Calculated properties

LaPtCu<sub>4</sub> (F-43m)
functional: DFT (r2SCAN)
cell volume (Z = 4): 366.5 Å³

InAlSe2 (P-6m2)
functional: DFT (r2SCAN)
unit cell volume: 227.0 Å³
number of atoms in the cell: 8

TaVO<sub>5</sub> (P-1)
functional: DFT (r2SCAN)
cell volume: 155.1 Å³
number of formula units Z: 2
volume per atom: 11.08 Å³

In<sub>2</sub>Te<sub>3</sub> (Imm2)
functional: AM05
volume of the conventional unit cell (10 atoms): 364.0 Å³

ZnCr<sub>2</sub>O<sub>4</sub> (Fd-3m)
functional: optB86b-vdW
cell volume: 576.8 Å³
number of formula units Z: 8

BaLaAgS<sub>3</sub> (Pnma)
functional: r²SCAN+rVV10
cell volume (24 atoms): 622.8 Å³

MoNi (P4/mmm)
functional: MACE-MPA-0 (machine-learned potential)
volume of the conventional unit cell: 80.40 Å³
number of formula units Z: 3
volume per atom: 13.40 Å³

CrTe<sub>2</sub> (P6<sub>3</sub>/mmc)
functional: r²SCAN+rVV10
remark: not the ground state; doubtful
unit-cell volume (Z = 2): 148.0 Å³

Sn<sub>2</sub>Cd<sub>4</sub>SeTe<sub>5</sub> (P3m1)
functional: rev-vdW-DF2
cell volume: 353.9 Å³
number of formula units Z: 1
volume per atom: 29.49 Å³

Ge3Te2Se (Cm)
functional: r²SCAN+D4
volume of the conventional unit cell (12 atoms): 318.4 Å³
volume per atom: 26.53 Å³

K2Cu2USe4 (C2/m)
functional: r²SCAN+rVV10
unit cell volume: 441.5 Å³
number of atoms in the cell: 18

ScO<sub>2</sub> (C2/m)
functional: DFT (r2SCAN)
conventional cell volume: 126.5 Å³
number of formula units Z: 4

ZnWO<sub>4</sub> (P2/c)
functional: PET-MAD-S 1.6+D3(BJ) (machine-learned potential)
unit cell volume (Z = 2): 129.8 Å³

In2AlGaP2Sb2 (Pm)
functional: TM
cell volume V (8 atoms): 213.6 Å³

HfTi<sub>3</sub>Si<sub>4</sub> (Pmmm)
functional: DFT (r2SCAN)
unit cell volume: 121.3 Å³
number of formula units Z: 1

MgTi<sub>2</sub>Mo (P4/mmm)
functional: DFT (r2SCAN)
cell volume V (4 atoms): 70.84 Å³